Simulation summary

Calculations on Ga3NO3 (R-3m) with r²SCAN+rVV10 with independent particles and HSE06's gap, at long wavelengths yield a long-wave birefringence by independent particles of 0.032 and a long-wave refractive index by independent particles of 2.01.

With r²SCAN+U with independent particles and r²SCAN+U's gap, at long wavelengths, we obtain for copper(I) ferrite (I-4m2) a long-wave birefringence by independent particles of 0.064 and a long-wave refractive index by independent particles of 2.41.

With r²SCAN with independent particles and HSE06's gap, at long wavelengths, we obtain for wolframite-type scandium orthotantalate (P2/c) a long-wave birefringence by independent particles of 0.081 and a long-wave refractive index by independent particles of 2.08.